Computed values

Compound  Space group  Functional  DOS at the Fermi level [per eV per atom]
CeAcSbO2  I4mm  r²SCAN  0.50
AsPd5Pt  P4/mmm  r²SCAN  0.55
Ca2IrCu3Ge4  P-4m2  r²SCAN  0.36
FeHfRuSc  F-43m  r²SCAN  0.64
theta-tantalum mononitride  -  r²SCAN  0.027
As2Cr2Eu  I4/mmm  r²SCAN  0.69
MnS8Ti4  C2/m  r²SCAN  0.30
CaMg2Sn2Zn2  R-3m  r²SCAN  0.18
LaRhC2  P41  r²SCAN  0.063
BaNiSi  P4/nmm  r2SCAN+rVV10  0.52
Co2GaMo  P4/mmm  r²SCAN  0.33
Y2Rh12As7  P-3  r²SCAN  0.67
AlMg5Pd6  Immm  r²SCAN  0.38
Al4Tb  Imma  r²SCAN  0.25
BaPt  Cmcm  r²SCAN  0.084
AlRhY  P-62m  r²SCAN  0.64
Mg5Ag4Zn  P4/mmm  r²SCAN  0.26
Pt2SbY5  I4/mcm  r²SCAN  0.73
Sr2Pd3Si5  Ibam  r²SCAN  0.32
Al6HfMn6  Imm2  r²SCAN  0.37
IrRu2  Cmcm  r²SCAN  0.78
Co2IrMo  Cmcm  r²SCAN  0.50
Cu2Pd5Y2Zn  P4/mbm  r²SCAN  0.36
Ag2F6Sc  Pnnm  r²SCAN  0.10